Compound, Space group, Method, Result
KRbSn2S3, R-3m, DFT-PBEsol, "volume of the conventional unit cell (hexagonal axes, 21 atoms) 722.6 Å³; volume per atom 34.41 Å³"
SrLaCu2Sb2, P-3m1, revTPSS, unit cell volume (Z = 1) 149.2 Å³
intermetallic Ta5Mn24, I-43m, DFT-r2SCAN, volume of the conventional unit cell 820.1 Å³; number of formula units Z 2
magnesium cadmium plutonium oxide (MgCd2PuO6), R3, r2SCAN+U, unit cell volume (hexagonal axes) 380.1 Å³; number of formula units Z 3
lead cadmium selenide (PbCdSe2), P3m1, DFT-r2SCAN, volume of the unit cell (4 atoms) 134.9 Å³
cobalt iridium germanide (CoIrGe2), Pmc2_1, r2SCAN+rVV10, unit cell volume 110.9 Å³; number of atoms in the cell 8
calcium hafnium nitride (CaHf4N5), R-3m, DFT-r2SCAN, volume of the unit cell (hexagonal axes) 363.0 Å³; number of atoms in the cell 30
chromite (FeCr2O4), -, DFT-PBEsol, volume of the conventional unit cell 563.4 Å³; number of atoms in the cell 56
potassium lithium zirconium nitride (KLiZrN2), P-4m2, DFT-PBE, unit-cell volume (Z = 1) 89.40 Å³
Ta4C3N, Pm-3m, HSEsol, unit-cell volume 85.68 Å³; number of atoms in the cell 8; volume per atom 10.71 Å³
strontium aluminum arsenide (SrAlAs), Pnma, DFT-r2SCAN, conventional cell volume (Z = 4) 314.6 Å³
Zn2Ga2N2SO, Pm, DFT-PBEsol, unit cell volume (8 atoms) 106.4 Å³
PbMg4S3Se2, Imm2, r2SCAN+rVV10, volume of the conventional unit cell 520.8 Å³; number of formula units Z 2; volume per atom 26.04 Å³
intermetallic Pt2NiAl3, Ibam, SevenNet-l3i5 (machine-learned potential), cell volume (24 atoms) 411.5 Å³
Mg2AsI6Br, P-1, DFT-HSE06, volume of the conventional unit cell (Z = 2) 783.0 Å³
double perovskite Cs2KInF6, -, CHGNet 0.3.0 (machine-learned potential), volume of the unit cell (40 atoms) 841.3 Å³
barium thulium tungsten oxide (Ba3Tm2W2O12), P-4m2, DFT-PBE, unit cell volume (Z = 1) 289.0 Å³
germanium dioxide, I4_1/amd, rigid-ion Morse (force field), conventional cell volume (12 atoms) 122.3 Å³
Te5S3, Pm-3m, SevenNet-l3i5 (machine-learned potential), unit cell volume (Z = 1) 215.9 Å³
copper zinc oxide (CuZnO2), P3m1, MACE-MPA-0 (machine-learned potential), unit cell volume 48.29 Å³; number of atoms in the cell 4
rock-salt ScS, Fm-3m, MACE-MPA-0 (machine-learned potential), unit-cell volume (8 atoms) 140.9 Å³; volume per atom 17.61 Å³
Ti2CuZn3, R-3m, PET-OMat-S (machine-learned potential), "unit cell volume (hexagonal axes, Z = 3) 267.6 Å³"
hafnium zirconium nickel boride (HfZrNi4B4), Cmmm, DFT-r2SCAN, unit cell volume 203.8 Å³; number of formula units Z 2
Ba2CoB6O12, R-3, PET-OMat-S (machine-learned potential), "unit cell volume (hexagonal axes, Z = 3) 755.9 Å³"